Simulation summary

Ni6Zn2N (Fm-3m) by PBEsol -> unit cell volume (36 atoms) 374.6 Å³, volume per atom 10.41 Å³
BaCu2GaS4 (I-42m) by vdW-DF3-opt1 -> unit cell volume (Z = 2) 328.9 Å³